We ran r2SCAN+rVV10 on the (100) face of Ba1 Lu2 S4 (space group Pnma, no. 62) and found that its surface ionization energy is 3.59 eV.

When a sheet of Ag2BrI is calculated with HSEsol (remark: doubtful), the ionization energy is 6.86 eV.